Calculated properties

formula; symmetry; system; functional; remark; result
RbLiHfS3; Cmcm; S vacancy, site 8f at 0 0.38 0.54, in the growth that favours it most; r²SCAN with HSE06 band edges; further charges may be stable; formation energy with Fermi level in mid gap 0.02 eV
CaLa2P2; P4/mbm; -; r²SCAN+rVV10; -; "colour CIELAB (L*) 64; colour CIELAB (a*) 1; colour CIELAB (b*) -3; colour CIELAB (C*) 3"
La4N2Te2Se; C2/m; -; r²SCAN+rVV10; -; "vibrational free energy (50 K) 32 meV/atom; vibrational free energy (100 K) 27 meV/atom; vibrational free energy (200 K) 5 meV/atom; vibrational free energy (298 K) -28 meV/atom; vibrational free energy (600 K) -170 meV/atom; vibrational free energy (1000 K) -417 meV/atom"
amorphous Si2N2O; -; point defect Zr_{Si}, site-averaged, EF at the VBM, referenced to ω-Zr and elemental Si; r2SCAN; "the same calculation in HSE06 failed its lab check in oxides; a learned potential made the glass"; "formation energy (charge +1) 0.15 eV; formation energy (charge 0) 0.13 eV; formation energy (charge -1) 3.10 eV"
SrAg8Te6; R-3; -; r²SCAN+rVV10; -; "field gradient Vzz (Sr) -0.25 ×10²¹ V/m²; field gradient's asymmetry (Sr) 0.00; quadrupole coupling size (Sr) 1.82 MHz; highest NQR line (Sr) 0.303 MHz; field gradient Vzz (Te) -17.3 ×10²¹ V/m²; field gradient's asymmetry (Te) 0.37"
CaAg8Zn4; I4/mmm; -; r2SCAN; -; "interband ε2 (3 eV) 3.5; interband ε2 (5 eV) 4.4"
Na2LaBiSe4; P2/m; -; HSE06; -; lowest optical phonon at the zone centre (negative if imaginary) 34.47 cm⁻¹
monoclinic ZrO2; P21/c; Lu substituting for Zr, 6.25% Lu; SCAN+rVV10; -; "net spin moment of the cell 1 μB; largest spin moment on one atom 0.097 μB"
YCuS2; P3m1; -; r²SCAN shifted to the HSE06 gap; -; "refractive index at long wavelengths 2.65; electronic permittivity 7.00; refractive index at 589 nm 2.89; birefringence at long wavelengths 0.027; birefringence at 589 nm 0.052; onset of direct absorption at 1 per μm 3.04 eV"
Ti2ZrVGe2; P-4m2; (001) biaxial strain, ε = -0.5%; PBEsol; -; lowest optical phonon at the zone centre (negative if imaginary) 109.8 cm⁻¹
Sc4Rh7Sn6; Im-3m; -; r2SCAN; -; formation energy -0.79 eV per atom
Ti2CTe; P63/mmc; -; r2SCAN; -; "colour CIELAB (L*) 71; colour CIELAB (a*) -2; colour CIELAB (b*) 2; colour CIELAB (C*) 3"